Simulation summary

We ran r2SCAN+rVV10 on CaY$_2$ZrS$_6$ (space group C2/m) and found that its total spin moment is 0.00 μB per formula unit.
When Sc$_2$CSb (space group P6$_3$/mmc) is calculated with r2SCAN+rVV10, the magnetic moment is 0.00 μB per formula unit.
We ran r²SCAN on ThCr$_4$Al$_8$ (space group I4/mmm) and found that its magnetic moment is 0.00 μB/formula unit.
We ran HSE on MgLa$_2$FeSe$_6$ (space group R-3) (remark: another spin order may be lower) and found that its total magnetic moment is 0.59 μB per formula unit.
When sodium hexafluoroscandate (space group Ia-3) is calculated with HSE, the net magnetic moment per f.u. is 0.00 μB.
When MnFe$_2$PdCo$_2$ (space group P4mm) is calculated with LDA (remark: another spin order may be lower), the total spin moment is 12.85 μB/formula unit.
When Ba$_3$Zr$_2$S$_7$ (space group I4/mmm) is calculated with r²SCAN, the total magnetic moment is 0.00 μB/formula unit.
We ran GGA-PBEsol on HfCoGe2 (space group Pbam) and found that its total magnetic moment is 0.00 μB/formula unit.
We ran r²SCAN on BiCuCl$_4$ (space group P4$_1$22) and found that its net moment per formula unit is 0.00 μB.
We ran r2SCAN+U on LiMnGaF6 (space group P-31c) and found that its magnetic moment is 0.00 μB/formula unit.
When ZrMn$_2$FeIr$_4$Ga$_2$ (space group P4/mmm) is calculated with r²SCAN (remark: the magnetic order is undecided), the total spin moment is 2.33 μB per formula unit.
When TlGe$_2$Te$_3$ (space group P-31m) is calculated with r2SCAN+rVV10, the magnetic moment is 0.00 μB per formula unit.
When antiperovskite Mn3RhN (space group Pm-3m) is calculated with r²SCAN, the magnetic moment is 0.00 μB per formula unit.
When Ba3Zr2TeO9 (space group P-3m1) is calculated with r²SCAN, the net magnetic moment is 0.00 μB/formula unit.
When Fe$_2$Al (space group P-3m1) is calculated with HSEsol, the magnetic moment per formula unit is 5.19 μB.
We ran revPBE+D3 on hexagonal Ce$_3$Al and found that its magnetic moment is 0.00 μB/formula unit.
We ran r2SCAN+U on CoWBO6 (space group P321) and found that its total spin moment is 0.00 μB/formula unit.
We ran r2SCAN+U on dicopper chloride trihydroxide (space group P2$_1$/c) and found that its magnetic moment per formula unit is 0.00 μB.
When Re2N (space group P63/mmc) is calculated with GGA-PBEsol, the total magnetic moment is 0.00 μB/formula unit.
When Hf$_2$BN (space group P6$_3$/mmc) is calculated with r²SCAN, the net magnetic moment is 0.00 μB per formula unit.
We ran r2SCAN+rVV10 on InP4O11 (space group P-1) and found that its total magnetic moment is 0.00 μB/formula unit.
When Na$_3$CuSeCl$_2$ (space group P4/nmm) is calculated with r2SCAN+rVV10, the net moment is 0.00 μB/formula unit.
When RbBa$_3$TaO$_6$ (space group R-3c) is calculated with r2SCAN0, the magnetic moment is 0.00 μB/formula unit.
We ran GGA-PBEsol on FeGeSi (space group Cmmm) (remark: another spin order may be lower) and found that its magnetic moment per formula unit is 0.98 μB.